[r2SCAN] Sc3NiAl5 (#189): ρλ along the worst axis = 25.9 ×10⁻¹⁶ Ω m²
[r2SCAN] Zr2CBi (#194): ρλ along the worst axis = 34.7 ×10⁻¹⁶ Ω m²
[r2SCAN] Pd3PtCu2 (#65): ρλ along the worst axis = 8.75 ×10⁻¹⁶ Ω m²
[r2SCAN+rVV10] La6PSe3S2 (#12): ρλ along the worst axis = 29.0 ×10⁻¹⁶ Ω m²
[r2SCAN] MgAu4In (#65): ρλ along the worst axis = 10.4 ×10⁻¹⁶ Ω m²
[r2SCAN] AcPd3Au2 (#191): ρλ along the worst axis = 27.5 ×10⁻¹⁶ Ω m²
[r2SCAN] HoFe2Si2 (#139): ρλ along the worst axis = 25.4 ×10⁻¹⁶ Ω m², spin polarization P of the electric current = 85 %
[r2SCAN] CaV2B6 (#71): ρλ along the worst axis = 17.1 ×10⁻¹⁶ Ω m²
[r2SCAN] MgRh3Al2 (#123): ρλ along the worst axis = 20.9 ×10⁻¹⁶ Ω m²
[r2SCAN] Ni7In2GaAs2 (#12): ρλ along the worst axis = 28.4 ×10⁻¹⁶ Ω m²
[r2SCAN] Ca2Ni2Zn (#15): ρλ along the worst axis = 26.0 ×10⁻¹⁶ Ω m²
[r2SCAN] TaNbSn (I4mm): ρλ along the worst axis = 19.5 ×10⁻¹⁶ Ω m²
[r2SCAN] MnNi2 (#63): ρλ along the worst axis = 13.4 ×10⁻¹⁶ Ω m², spin polarization P of the electric current = 56 %
[r2SCAN] HfRu4Zn2Ge (#123): ρλ along the worst axis = 11.2 ×10⁻¹⁶ Ω m², spin polarization P of the electric current = 2 %
[r2SCAN] BaPd2Zn2 (#139): ρλ along the worst axis = 31.6 ×10⁻¹⁶ Ω m²
[r2SCAN] TiV2Mn3 (#123): ρλ along the worst axis = 15.3 ×10⁻¹⁶ Ω m², spin polarization P of the electric current = -1 %
[r2SCAN] Ba2Pt6SnGe (#12): ρλ along the worst axis = 42.6 ×10⁻¹⁶ Ω m²
[r2SCAN] Ti3NbSn2 (#164): ρλ along the worst axis = 36.6 ×10⁻¹⁶ Ω m²
[r2SCAN] U2As (P21/m): ρλ along the worst axis = 39.8 ×10⁻¹⁶ Ω m², spin polarization P of the electric current = -2 %
[r2SCAN] CaCe2RhPt2Pb3 (#38): ρλ along the worst axis = 88.0 ×10⁻¹⁶ Ω m²
[r2SCAN] YMg2Ni (#63): ρλ along the worst axis = 26.2 ×10⁻¹⁶ Ω m²
[r2SCAN] Y2Fe3Al14 (P63/mmc): ρλ along the worst axis = 35.1 ×10⁻¹⁶ Ω m², spin polarization P of the electric current = 0.0 %
[r2SCAN] Sc6C2AsSe3 (#12): ρλ along the worst axis = 47.2 ×10⁻¹⁶ Ω m²
[r2SCAN] CaLaZn10 (#47): ρλ along the worst axis = 23.2 ×10⁻¹⁶ Ω m²